We ran r²SCAN on LiMoCrAl5 (P4/mmm) and found that its energy of formation is -0.20 eV/atom.